Computed values

According to r²SCAN, Ag3F8 [#12] has a conventional cell volume (Z = 2) of 368.1 Å³ and a volume per atom of 16.73 Å³.
At the r2SCAN+rVV10 level, Nb5Se8 [#12] shows a conventional cell volume (26 atoms) of 541.6 Å³.